Calculations on a niobium-on-dysprosium antisite defect in DyNbO$_4$ (dysprosium niobate) in I4$_1$/a with r²SCAN with HSE06 band edges (remark: further charges may be stable; 4f levels left out) yield a transition level above valence band (+2/+1) of 3.44 eV, a transition level below conduction band (+2/+1) of 2.01 eV, a transition level above valence band (+1/0) of 4.06 eV and a transition level below conduction band (+1/0) of 1.40 eV.